DFT results

Crystal  Symmetry  Theory  Depth of the other spin channel's band edge below the valence band maximum [eV]  Opposite-spin CBM relative to the overall CBM [eV]
Na3Sr2EuBiP2  Amm2, orthorhombic  r2SCAN+rVV10  0.76  0.27